DFT results

B2 Rh3 Y1 (P6/mmm) was studied in DFT-r2SCAN, where its unit-cell volume (6 atoms) equals 78.48 Å³. stannite Cu₂CdSiTe₄ was studied in r2SCAN+rVV10, where its unit-cell volume equals 441.4 Å³, its number of atoms in the cell equals 16 and its volume per atom equals 27.59 Å³. Within DFT-PBE, Ba2 Bi1 Nb1 O6 (R3̄) is found to have a unit-cell volume (hexagonal axes, Z = 3) of 483.0 Å³ and a volume per atom of 16.10 Å³. Within r2SCAN+D4, Rh1 Te3 (C2/m) is found to have a unit-cell volume (Z = 4) of 429.6 Å³. Within PET-OMat-S (machine-learned potential), Be12 Ti1 (I4/mmm) is found to have a unit-cell volume (26 atoms) of 222.9 Å³. B1 Rb1 S3 (P2₁/c) was studied in DFT-r2SCAN, where its unit-cell volume (20 atoms) equals 477.5 Å³. Cd1 S1 Se4 Zn4 (I4̄m2) was studied in DFT (LDA), where its unit-cell volume equals 444.0 Å³, its number of formula units Z equals 2 and its volume per atom equals 22.20 Å³. AgAuBr2 (R-3m) was studied in DFT-PBEsol, where its unit-cell volume (hexagonal axes) equals 272.6 Å³ and its number of formula units Z equals 3. Ge2 Ta1 Ti1 V2 (P4mm) was studied in PET-OMAD-S (machine-learned potential), where its unit-cell volume (Z = 1) equals 88.65 Å³. Within DFT-PBE, Au2 Sb2 Zn1 (I4/mmm) is found to have a unit-cell volume of 234.7 Å³ and a number of formula units Z of 2. Within DFT-r2SCAN, B2 Ga1 Mo1 Ta1 (Pmmn) is found to have a unit-cell volume of 114.6 Å³ and a number of atoms in the cell of 10. Within r2SCAN+U, As1 Li1 Ni1 O4 (P2/c) is found to have a unit-cell volume of 133.3 Å³, a number of atoms in the cell of 14 and a volume per atom of 9.520 Å³. InAlAs2 (Pmn21) was studied in DFT-r2SCAN, where its unit-cell volume equals 203.8 Å³, its number of formula units Z equals 2 and its volume per atom equals 25.47 Å³. La11 Nb4 O28 Tl1 (Pm) was studied in DFT-HSE06, where its unit-cell volume equals 660.9 Å³ and its number of atoms in the cell equals 44. Co4 Ge1 Mn4 Ni4 Si3 (P4̄3m) was studied in DFT-r2SCAN, where its unit-cell volume equals 185.0 Å³ and its number of formula units Z equals 1. As1 Cu1 Ni1 (F4̄3m) was studied in DFT (LDA), where its unit-cell volume equals 160.7 Å³ and its number of atoms in the cell equals 12. Within revPBE, Bi2 Hf3 S3 (P6̄2m) is found to have a unit-cell volume of 199.8 Å³, a number of formula units Z of 1 and a volume per atom of 24.98 Å³. Within DFT-r2SCAN, Ca5 H2 O8 Si2 (P2₁/c) is found to have a unit-cell volume (34 atoms) of 479.4 Å³. Within DFT-r2SCAN, Cu2 S2 Sc2 Se1 Te1 (Cm) is found to have a unit-cell volume of 333.5 Å³, a number of formula units Z of 2 and a volume per atom of 20.84 Å³. Within PET-OMat-S (machine-learned potential), Hg1 Mg1 S2 (Pna2₁) is found to have a unit-cell volume of 398.7 Å³ and a number of formula units Z of 4. Al2 Nb1 Ni4 Ti1 (P4/mmm) was studied in AM05, where its unit-cell volume equals 101.4 Å³ and its number of formula units Z equals 1. Within MACE-MPA-0 (machine-learned potential), Co2 Ge1 Pd1 Si2 (P4/mmm) (remark: doubtful: it relaxed to a cell whose proportions differ from the given one's by over 8%) is found to have a unit-cell volume of 73.10 Å³ and a number of atoms in the cell of 6. Within LDA+SOC, Th2N2Se (P-3m1) is found to have a unit-cell volume (Z = 1) of 96.65 Å³ and a volume per atom of 19.33 Å³. Cu4 Fe5 O9 (Pm) was studied in r2SCAN+U, where its unit-cell volume (36 atoms) equals 408.6 Å³.